Calculated properties

Compound & Symmetry & System & Functional & Result \\
\hline
zinc hexafluorotitanate & Fm3̄m & biaxial ε_∥ = +1.5%, (001) plane & DFT-PBEsol & lowest optical phonon frequency at Γ (imaginary shown as negative) 28.84 cm^-1; average high-frequency dielectric constant 2.497; directionally averaged long-wavelength refractive index 1.580; birefringence (n_e − n_o) -0.003 \\
Ti₂S & Pnma & - & DFT-r2SCAN & formation energy per atom -1.20 eV atom⁻¹ \\